Computed values

Within DFT (r2SCAN), Na2In2B2P4O18H2 (space group P2_1/c) is found to have an energy offset between the first and second valence bands of 0.00 eV.